We ran r2SCAN + SOC on electrons in TiPtSr2O6 (I4/m) (remark: The undoped crystal's own electrons and holes change the coefficient by 10 μV/K or more up to 10¹⁸ per cm³ at 900 K, and the second set's often at heavier doping and lower temperature too. Those values hang on the gap, and on giving electrons and holes the same relaxation time. r2SCAN usually makes a gap too narrow. HSE06 gives these bands a gap of 2.48 eV) and found that its S at carrier concentration 1e+18 cm⁻³ and T = 300 K is -541 μV/K, its S at carrier concentration 1e+19 cm⁻³ and T = 300 K is -344 μV/K, its S at carrier concentration 1e+20 cm⁻³ and T = 300 K is -159 μV/K and its S at carrier concentration 1e+21 cm⁻³ and T = 300 K is -58 μV/K.